Computed values

compound, space group, functional, result
Ag3 B3 Hf2, "C2/c, no. 15", r2SCAN, crystal density 10.90 g cm⁻³; energy above the lowest-energy combination of other phases 52 meV/atom; cohesive energy 5.55 eV/atom; D(EF) 0.22 per eV per atom
As1 O72 Ta15 Zn32, "P3, no. 143", r2SCAN, formation enthalpy -2.25 eV/atom